First-principles data

## KCo(CO3)2 (R-3)
r²SCAN+U results
reaction energy for O2 evolution: 0.24 eV per molecule
first-step weight loss due to O2 release: 3.7 %